Calculated properties

- Ba2BrSb (Fd-3m): r2SCAN+rVV10 total magnetic moment 0.00 μB/formula unit
- BaNiO6SrW (F-43m): DFT (PBE) (remark: other calculations of this phase find no net moment) net magnetic moment 2.0 μB/formula unit
- Nb3Mn3BeSi2 (P-62m): DFT (r2SCAN) total magnetic moment 8.11 μB per formula unit
- Ga4GeV2 (P4/mbm): r2SCAN+rVV10 total spin moment 0.00 μB/formula unit
- Co8Fe (I4/mmm): DFT (r2SCAN) net moment 17.49 μB/formula unit
- ZnIn2S4 (zinc indium sulfide) (P6_3mc): r2SCAN+rVV10 net moment 0.00 μB/formula unit
- CeIr2Si (I4_1/amd): DFT (PBE) total spin moment per formula unit 0.46 μB
- C2N2NiSe2 (C2/m): LDA+U (remark: another spin order may be lower) net moment 2.00 μB/formula unit
- Fe13Ge2Sn (P4/mmm): SCAN+rVV10 (remark: another spin order may be lower) net magnetic moment 33.55 μB per formula unit
- S5Zr (Cmcm): vdW-DF3-opt2 net moment per formula unit 0.00 μB
- AgAlAs4Si2 (I-4): r2SCANh total magnetization per formula unit 0.00 μB
- Ga3O3N (R-3m): DFT (r2SCAN) total magnetization per formula unit 0.00 μB
- GaInS3 (P6_1): r2SCAN+rVV10 net magnetic moment 0.00 μB/formula unit
- Nd4O13Si3Sr (P6_3): DFT (r2SCAN) (remark: 4f moments left out) net magnetisation 0.00 μB per formula unit
- Cs2I6U (P-3m1): DFT (PBEsol) (remark: another spin order may be lower) magnetic moment 2.00 μB/formula unit
- CaHPbTl5 (P4/nmm): DFT (r2SCAN) magnetic moment 0.00 μB per formula unit
- CoFe2Pd (P4/mmm): DFT (PBE) (remark: another spin order may be lower) total spin moment 7.81 μB/formula unit
- La2MgMnO6 (R-3): hybrid DFT (HSE06) (remark: other calculations of this phase find no net moment) magnetic moment per formula unit 3.0 μB
- GdBiFe2O6 (Pmn21): DFT (r2SCAN) total magnetic moment 7.0 μB/formula unit
- Hf2InC MAX phase (P63/mmc): DFT (PBEsol) total magnetization per formula unit 0.00 μB
- Sc4N3H (Pm-3m): DFT (r2SCAN) magnetic moment per formula unit 0.00 μB
- HgSc2Se4 (P-1): r2SCAN+rVV10 net magnetic moment 0.00 μB per formula unit
- N2Pb3Sr7 (I4/mmm): DFT (r2SCAN) magnetic moment per formula unit 0.00 μB
- Ga3InS5 (R32): r2SCAN+rVV10 net magnetisation 0.00 μB per formula unit
- In5LaMn (P4/mmm): r2SCAN+SOC (remark: doubtful: the run may have ended in a false, metastable or unconverged electronic or spin state; other calculations of this phase find no net moment) magnetic moment 3.26 μB per formula unit
- NPThZn (P4/nmm): DFT (r2SCAN) total magnetic moment 0.00 μB per formula unit
- BaCu2SnTe4 (P3_121): r2SCAN+rVV10 total magnetization per formula unit 0.00 μB
- Ba2Cu12La5 (R-3m): DFT (r2SCAN) magnetic moment per formula unit 0.00 μB
- SbTeV2 (P-6m2): DFT (r2SCAN) (remark: not the ground state) total spin moment 4.11 μB/formula unit
- Cl32Cs15I16NaPd8 (C2): HSEsol total magnetic moment per formula unit 0.00 μB
- Cu2GeNiO4 (C2/m): hybrid DFT (HSE06) net magnetisation 0.00 μB per formula unit
- AuCo4Ga5 (P4/mmm): MS-PBEl (remark: other calculations of this phase find no net moment) total magnetic moment per formula unit 1.98 μB